Simulation summary

We ran an independent-particle absorption spectrum (r2SCAN, shifted to HSE06's gap) on Na2BaTi2N4 (I41/acd) and found that its birefringence Δn at 589 nm is 0.106, its optical constant n at 589 nm is 2.52 and its calculated absorption onset offset E_onset − Eg is 0.21 eV. When PrZrN2 (R-3m) is calculated with DFT (r2SCAN) (remark: 4f moments left out), the magnetic moment is 0.00 μB per atom. We ran DFT (r2SCAN) on VO (Pmmn) and found that its crystal density is 5.72 g/cm3 and its cohesive energy per atom is 5.98 eV/atom. In the lab, VO (Fm-3m) shows a density of 5.76 g/cm³ (288 to 298 K) and a cohesive energy of 1195 kJ/mol (heats of formation). When FeNiCuGe (Pmmm) is calculated with DFT (r2SCAN), the crystal density is 8.76 g/cm3, the cohesive energy per atom is 4.29 eV/atom and the total density of states (TDOS) at EF is 0.525 per eV per atom.